Formula	Space group	Functional	Result	experimental value
VO(SO4)·3H2O	P2_1/c	r2SCAN+U+rVV10	energy above the convex hull 2 meV per atom; theoretical density 2.39 g/cc	(VO)SO4(H2O)3 (phase not stated): density = 2.21 g/cm³
AgY2RbSe4	Cmcm	r2SCAN+rVV10	energy above the convex hull 19 meV per atom; cohesive energy (E_coh) 4.65 eV per atom; theoretical density 5.26 g/cc	-
TaS3	P21/m	r2SCAN+rVV10	energy above the convex hull 8 meV per atom; cohesive energy (E_coh) 5.35 eV per atom; theoretical density 6.14 g/cc; formation enthalpy with spin-orbit coupling -0.952 eV per atom	TaS3 (monoclinic, P21/m): density = 6.2 g/cm³ (X-ray diffraction)
Ba4BiSbO	Cmcm	r2SCAN+rVV10	energy above the convex hull 7 meV per atom; cohesive energy (E_coh) 4.21 eV per atom; theoretical density 5.83 g/cc; formation enthalpy with spin-orbit coupling -1.761 eV per atom	-
InLi2NaBr6	R3	r2SCAN+rVV10	energy above the convex hull 20 meV per atom; cohesive energy (E_coh) 3.03 eV per atom; theoretical density 4.06 g/cc	-
NbHfO4	Cmmm	r²SCAN	energy above the convex hull 97 meV per atom; cohesive energy (E_coh) 7.23 eV per atom; theoretical density 7.56 g/cc; formation enthalpy with spin-orbit coupling -3.198 eV per atom	-
Na4Ga2S5	P21/c	r²SCAN	energy above the convex hull 0.0 meV per atom; cohesive energy (E_coh) 3.46 eV per atom; theoretical density 2.69 g/cc	-
BaB2C2	I4/mcm	r²SCAN	energy above the convex hull 29 meV per atom; cohesive energy (E_coh) 6.23 eV per atom; theoretical density 4.57 g/cc	-
Ag2RuBr4F2	C2/m	r2SCAN+rVV10	energy above the convex hull 71 meV per atom; cohesive energy (E_coh) 3.09 eV per atom; theoretical density 5.75 g/cc	-
K2SBr6	Fm-3m	r2SCAN+rVV10	energy above the convex hull 22 meV per atom; cohesive energy (E_coh) 2.43 eV per atom; theoretical density 3.70 g/cc	-
TaTlKCl6	P-31c	r2SCAN+rVV10	energy above the convex hull 73 meV per atom; cohesive energy (E_coh) 3.81 eV per atom; theoretical density 3.89 g/cc; formation enthalpy with spin-orbit coupling -1.627 eV per atom	-
ordered Sr2CuW0.5Mo0.5O6	P4/m	r2SCAN+U	energy above the convex hull 25 meV per atom; theoretical density 6.36 g/cc	-
GaAg9S6	P1	r²SCAN	energy above the convex hull 0.0 meV per atom; cohesive energy (E_coh) 3.15 eV per atom; theoretical density 6.49 g/cc	-
Np3AgTl4S8	R-3m	r2SCAN+rVV10	energy above the convex hull 53 meV per atom; cohesive energy (E_coh) 4.45 eV per atom; theoretical density 7.60 g/cc; formation enthalpy with spin-orbit coupling -1.146 eV per atom	-
Na2NpMoO6	P21/c	r2SCAN+U	energy above the convex hull 177 meV per atom; theoretical density 6.31 g/cc	-
GaScS2	P6_3/mmc	r²SCAN	energy above the convex hull 162 meV per atom; cohesive energy (E_coh) 4.60 eV per atom; theoretical density 3.53 g/cc	-
C3H4BrCdN3S	P2_1/c	r2SCAN+rVV10	energy above the convex hull 236 meV per atom; cohesive energy (E_coh) 4.23 eV per atom; theoretical density 2.89 g/cc	-
ordered Na0.5Li0.5BaH3	Fm-3m	r²SCAN	energy above the convex hull 13 meV per atom; cohesive energy (E_coh) 2.62 eV per atom; theoretical density 3.71 g/cc	-
Pt2Tl2O7	Fd-3m	r²SCAN	energy above the convex hull 0.0 meV per atom; cohesive energy (E_coh) 4.07 eV per atom; theoretical density 11.44 g/cc; formation enthalpy with spin-orbit coupling -0.846 eV per atom	-
V2P3O11	P-1	r2SCAN+U	energy above the convex hull 8 meV per atom; theoretical density 3.12 g/cc	-
Ag3WO3F3	R3	r²SCAN	energy above the convex hull 0.0 meV per atom; cohesive energy (E_coh) 4.42 eV per atom; theoretical density 7.25 g/cc; formation enthalpy with spin-orbit coupling -1.642 eV per atom	-
Co5ZnBa6Si6O24	P1	r2SCAN+U	energy above the convex hull 16 meV per atom; theoretical density 4.60 g/cc	-
BeHgSe2	P-4m2	r²SCAN	energy above the convex hull 78 meV per atom; cohesive energy (E_coh) 2.85 eV per atom; theoretical density 6.73 g/cc; formation enthalpy with spin-orbit coupling -0.531 eV per atom	-
Tl3LaO6	P21/m	r²SCAN	energy above the convex hull 41 meV per atom; cohesive energy (E_coh) 4.21 eV per atom; theoretical density 9.80 g/cc; formation enthalpy with spin-orbit coupling -1.456 eV per atom	-